With r2SCAN+U, we obtain for AgV2O6 (space group C2/c) a volume of the conventional unit cell of 527.8 Å³ and a number of atoms in the cell of 36.
With HSE06+D3, we obtain for Y2TeS2 (space group P-3m1) a volume of the conventional unit cell (Z = 1) of 126.2 Å³ and a volume per atom of 25.24 Å³.
With DFT-PBEsol, we obtain for Sr4Al2Ge2AsP (space group Pm) a volume of the conventional unit cell of 282.2 Å³ and a number of formula units Z of 1.
With DFT-HSE06, we obtain for Ca3Cu2O5 (space group Immm) a volume of the conventional unit cell of 243.4 Å³, a number of formula units Z of 2 and a volume per atom of 12.17 Å³.
With DFT-r2SCAN, we obtain for Sc2Se3 (space group R-3c) a volume of the conventional unit cell (hexagonal axes) of 728.5 Å³ and a number of atoms in the cell of 30.
With HSEsol, we obtain for Ti2NbRh3 (space group P4/mmm) a volume of the conventional unit cell (6 atoms) of 87.24 Å³.
Calculations on β-NiZn (space group Pm-3m) with DFT-PBEsol yield a volume of the conventional unit cell of 23.01 Å³, a number of atoms in the cell of 2 and a volume per atom of 11.51 Å³.
Calculations on Mn2FePb (space group P4/mmm) with rMS-RPBEl yield a volume of the conventional unit cell of 63.53 Å³ and a number of atoms in the cell of 4.
With PET-OMat-S (machine-learned potential), we obtain for Ca5S4Se (space group C2/m) a volume of the conventional unit cell of 479.9 Å³ and a number of formula units Z of 2.
With EAM (force field), we obtain for Ag7Cu3 (space group P4/mmm) a volume of the conventional unit cell (10 atoms) of 154.7 Å³.
Calculations on Ca3PbSe4 (space group P4/mmm) with vdW-DF-cx yield a volume of the conventional unit cell of 211.8 Å³, a number of atoms in the cell of 8 and a volume per atom of 26.47 Å³.
Calculations on AlSb2Te2BrCl4 (space group C2/c) with r2SCAN+rVV10 yield a volume of the conventional unit cell of 2312 Å³, a number of atoms in the cell of 80 and a volume per atom of 28.90 Å³.
With SevenNet-0 (machine-learned potential), we obtain for CuBr (space group P6_3/mmc) a volume of the conventional unit cell (Z = 2) of 93.12 Å³ and a volume per atom of 23.28 Å³.
Calculations on L12 AgAu3 with BLYP yield a volume of the conventional unit cell of 78.66 Å³ and a number of formula units Z of 1.
Calculations on KLi2NiO2 (space group I4/mmm) with DFT-HSE06 yield a volume of the conventional unit cell of 155.5 Å³ and a number of atoms in the cell of 12.
Calculations on AgI (space group P6_3/mmc) with r2SCAN+rVV10 yield a volume of the conventional unit cell (Z = 2) of 113.0 Å³.
Calculations on LiFeNO4 (space group P2_12_12_1) with PBE+U yield a volume of the conventional unit cell (28 atoms) of 270.5 Å³.
With DFT-r2SCAN, we obtain for Ta4AlC3 (space group P6_3/mmc) a volume of the conventional unit cell of 204.3 Å³ and a number of formula units Z of 2.
Calculations on orthorhombic YF3 (space group Pnma) with RPBE yield a volume of the conventional unit cell of 220.8 Å³ and a number of atoms in the cell of 16.
With DFT-r2SCAN, we obtain for Na4MoSe5 (space group P1) a volume of the conventional unit cell (Z = 8) of 1970 Å³.
Calculations on orthorhombic PdSe2 (space group Pbca) with rev-vdW-DF2 yield a volume of the conventional unit cell (12 atoms) of 246.1 Å³.
Calculations on Rb4DyU3S8 (space group R-3m) with r2SCAN+rVV10 yield a volume of the conventional unit cell (hexagonal axes) of 1344 Å³ and a number of atoms in the cell of 48.
Calculations on KCl with DFT-PBE yield a volume of the conventional unit cell of 256.3 Å³ and a number of atoms in the cell of 8.
Calculations on Cd2Mn2SeTe3 (space group P3m1) with PET-OMat-S (machine-learned potential) (remark: not the ground state) yield a volume of the conventional unit cell of 258.9 Å³ and a number of formula units Z of 1.
Calculations on FePt2Ni (space group P4/mmm) with EAM (force field) yield a volume of the conventional unit cell (4 atoms) of 50.82 Å³.
Calculations on Ti2TaCo6Ge3 (space group I4/mmm) with DFT-r2SCAN yield a volume of the conventional unit cell of 303.6 Å³ and a number of atoms in the cell of 24.
With vdW-DF-cx, we obtain for tetragonal CsN3 (space group I4/mcm) a volume of the conventional unit cell (Z = 4) of 338.4 Å³.
Calculations on Hg2CdTeSe2 (space group Cmc2_1) with r2SCAN+rVV10 yield a volume of the conventional unit cell (24 atoms) of 737.8 Å³.
With r2SCAN+D3(BJ)-ATM, we obtain for Hf3NbN3 (space group R3m) a volume of the conventional unit cell (hexagonal axes) of 271.2 Å³ and a number of atoms in the cell of 21.
With MACE-MPA-0 (machine-learned potential), we obtain for NiAl (space group P6/mmm) a volume of the conventional unit cell of 85.42 Å³ and a number of atoms in the cell of 6.
With PET-OMat-S (machine-learned potential), we obtain for Li2GaInO4 (space group C2/m) a volume of the conventional unit cell of 165.5 Å³ and a number of formula units Z of 2.
With DFT-r2SCAN, we obtain for Nb2V3P2 (space group C2/m) a volume of the conventional unit cell (14 atoms) of 197.4 Å³ and a volume per atom of 14.10 Å³.